## ScOsO$_{4}$ (space group P-42$_{1}$m)
r2SCAN meta-GGA results
volume of the unit cell (12 atoms): 136.8 Å³

## CrGa4Ge (space group C2/m)
r2SCAN meta-GGA results
volume of the unit cell (144 atoms): 2640 Å³

## HgGeSb$_{2}$ (space group I-42d)
r2SCAN meta-GGA results
volume of the unit cell: 504.5 Å³
number of formula units Z: 4

## W$_{2}$IrPt (space group Pmm2)
OFR2 results
volume of the unit cell (Z = 1): 59.72 Å³
volume per atom: 14.93 Å³

## Mg$_{4}$VN$_{4}$ (space group P-43m)
MACE-MPA-0 (machine-learned potential) results
volume of the unit cell: 110.7 Å³
number of atoms in the cell: 9

## SrCuCmSe$_{3}$ (space group Cmcm)
r²SCAN+rVV10 results
volume of the unit cell: 594.2 Å³
number of atoms in the cell: 24

## Zr$_{6}$CoIn$_{2}$ (space group P-62m)
PET-OMat-S (machine-learned potential) results
volume of the unit cell: 194.0 Å³
number of formula units Z: 1
volume per atom: 21.56 Å³

## KCuCr$_{2}$Se$_{4}$ (space group C2)
r2SCAN meta-GGA results
volume of the unit cell: 333.4 Å³
number of atoms in the cell: 16

## stannite-type Cu$_{2}$ZnGeSe$_{4}$
CAM-B3LYP results
volume of the unit cell: 356.7 Å³
number of formula units Z: 2

## Cu$_{2}$InFeSe$_{4}$ (space group I-42m)
r2SCAN meta-GGA results
volume of the unit cell (Z = 2): 366.1 Å³
volume per atom: 22.88 Å³

## RuIr$_{5}$ (space group C2/m)
DFT-LDA results
volume of the unit cell: 166.0 Å³
number of formula units Z: 2

## MgZnO$_{2}$ (space group R3m)
GGA-PBEsol results
volume of the unit cell (hexagonal axes): 285.0 Å³
number of formula units Z: 6

## Nb$_{4}$CrN$_{5}$ (space group I4/m)
r2SCAN meta-GGA results
volume of the unit cell: 208.7 Å³
number of formula units Z: 2
volume per atom: 10.43 Å³

## VMo$_{3}$ (space group Fm-3m)
HSE06 hybrid DFT results
volume of the unit cell: 236.2 Å³
number of atoms in the cell: 16

## Zr$_{2}$MoRu$_{3}$Si$_{3}$ (space group Amm2)
r2SCAN meta-GGA results
volume of the unit cell (Z = 2): 273.6 Å³

## CaPt2AlGe (space group P4/nmm)
r2SCAN meta-GGA results
volume of the unit cell (Z = 2): 185.8 Å³

## LuScS$_{2}$ (space group R-3m)
r2SCAN meta-GGA results
volume of the unit cell (hexagonal axes, 12 atoms): 222.1 Å³

## ZnThO3 (space group Pnma)
r2SCAN meta-GGA results
volume of the unit cell: 250.8 Å³
number of atoms in the cell: 20

## NaAuTe (space group P6$_{3}$/mmc)
PET-MAD-S 1.6 (machine-learned potential) results
volume of the unit cell (Z = 2): 160.9 Å³

## CaTiSb$_{2}$ (space group R-3m)
GGA-PBEsol results
volume of the unit cell (hexagonal axes, Z = 3): 303.5 Å³

## Ca$_{2}$CoAg (space group P4/mmm)
MACE-MPA-0 (machine-learned potential) results
volume of the unit cell (Z = 1): 91.65 Å³

## Ca$_{6}$Si$_{2}$NF (space group Fm-3m)
GGA-PBEsol results
volume of the unit cell: 842.9 Å³
number of formula units Z: 4

## RuCo$_{2}$NiSi$_{8}$ (space group Pmmm)
MACE-MPA-0 (machine-learned potential) results
volume of the unit cell: 163.2 Å³
number of atoms in the cell: 12

## Ta$_{5}$Ga$_{3}$ (space group P6$_{3}$/mcm)
r2SCAN meta-GGA results
volume of the unit cell (Z = 2): 268.6 Å³

## BaSrPt$_{2}$Ge$_{6}$ (space group Amm2)
PET-OMat-S (machine-learned potential) results
volume of the unit cell: 433.5 Å³
number of formula units Z: 2

## Sn2Cd3Hg3Se2Te6 (space group P1)
HSE06 hybrid DFT results
volume of the unit cell (16 atoms): 532.5 Å³

## CaSn$_{2}$GeO$_{7}$ (space group Cmcm)
HSEsol results
volume of the unit cell: 485.8 Å³
number of atoms in the cell: 44
volume per atom: 11.04 Å³

## Te (space group C2/m)
GGA-PBE results
remark: doubtful: it relaxed to a cell whose proportions differ from the given one's by over 8%
volume of the unit cell (6 atoms): 195.7 Å³

## InGa (space group Cmmm)
r2SCAN meta-GGA results
volume of the unit cell (4 atoms): 88.76 Å³

## Be2TeSe (space group P-4m2)
GGA-PBEsol results
volume of the unit cell: 77.81 Å³
number of formula units Z: 1

## MgSnO$_{2}$ (space group P4/nmm)
DFT-LDA results
volume of the unit cell: 131.4 Å³
number of atoms in the cell: 8

## BaSnS$_{3}$ (space group Pnma)
r2SCAN meta-GGA results
volume of the unit cell: 497.6 Å³
number of formula units Z: 4
volume per atom: 24.88 Å³